DFT (r2SCAN) gives Co3Ga7 (No. 229) a states at the Fermi level of 0.43 per eV per atom.
r²SCAN+rVV10 predicts that the (11-21) surface of Bi2LaMg2 (No. 164) has a work function of 3.6 eV.